Simulation summary

VNbO$_5$ [P4/n, tetragonal] by r²SCAN+U -> cell volume V (Z = 2) 184.4 Å³
Co$_2$TiHfB$_6$ [C2/m, monoclinic] by r²SCAN -> cell volume V (40 atoms) 345.5 Å³, volume per atom 8.639 Å³
titanium monosulfide (TiS) [P$\bar{6}$2m, hexagonal] by SCAN -> cell volume V (Z = 3) 100.8 Å³
AlGa$_2$In$_2$Sb$_5$ [R3m, rhombohedral] by LDA -> cell volume V (hexagonal axes, 30 atoms) 908.2 Å³
C$_3$Si [P$\bar{4}$m2, tetragonal] by rSCAN -> cell volume V (4 atoms) 31.83 Å³, volume per atom 7.958 Å³
GaInAsBi [R3m, rhombohedral] by PET-OMAD-S (machine-learned potential) -> cell volume V (hexagonal axes, Z = 3) 358.0 Å³
Sn3C [P-3m1] by HSE12s -> cell volume V 188.4 Å³, number of atoms in the cell 8
ZnNiPt$_2$ [Cmmm, orthorhombic] by PET-OMat-S (machine-learned potential) -> cell volume V 111.2 Å³, number of formula units Z 2, volume per atom 13.90 Å³
Li$_2$Mn$_2$S$_3$O$_{12}$ [Pbcn, orthorhombic] by r²SCAN+U -> cell volume V (Z = 4) 969.0 Å³, volume per atom 12.75 Å³
AlGaO$_3$ [Cm, monoclinic] by r²SCAN+D3(BJ) -> cell volume V (Z = 4) 197.1 Å³, volume per atom 9.854 Å³
TiTl$_3$Sb$_3$S$_8$ [R$\bar{3}$m, rhombohedral] by r²SCAN+rVV10 -> cell volume V (hexagonal axes) 1155 Å³, number of atoms in the cell 45
La2SrSnO6 [R-3] by PBEsol -> cell volume V (hexagonal axes, Z = 3) 466.3 Å³
CuRuTi$_2$ [Fm$\bar{3}$m, cubic] by HSE06 -> cell volume V 229.5 Å³, number of formula units Z 4
AmNa$_2$Cl$_6$ [P4$_2$/mnm, tetragonal] by r²SCAN+rVV10 -> cell volume V (Z = 2) 491.2 Å³
GaPdF$_6$ [P$\bar{1}$, triclinic] by r²SCAN -> cell volume V (Z = 1) 96.91 Å³, volume per atom 12.11 Å³
Al$_2$Hg$_4$Cu$_2$TeSe$_7$ [Pm, monoclinic] by PET-OMat-S (machine-learned potential) -> cell volume V 429.9 Å³, number of formula units Z 1, volume per atom 26.87 Å³
zinc blende cobalt mononitride by r²SCAN -> cell volume V (8 atoms) 75.14 Å³
AlGa$_3$Ta$_4$ [Pmm2, orthorhombic] by r²SCAN+SOC -> cell volume V 129.9 Å³, number of formula units Z 1
RhNbTa$_{14}$ [Cmmm, orthorhombic] by r²SCAN -> cell volume V (32 atoms) 566.1 Å³
rutile tin dioxide [P4$_2$/mnm, tetragonal] by r²SCAN -> cell volume V (Z = 2) 72.66 Å³
nickel molybdate (NiMoO$_4$) [Cmcm, orthorhombic] by r²SCAN+U+rVV10 -> cell volume V (Z = 4) 298.1 Å³, volume per atom 12.42 Å³
PtMoW$_2$ [P4/mmm, tetragonal] by SOGGA -> cell volume V 60.83 Å³, number of formula units Z 1
Ga$_3$InP$_4$ [Amm2, orthorhombic] by r²SCAN -> cell volume V 345.5 Å³, number of atoms in the cell 16
HfMgK$_2$Se$_4$ [P2/c, monoclinic] by r²SCAN+rVV10 -> cell volume V (16 atoms) 410.1 Å³, volume per atom 25.63 Å³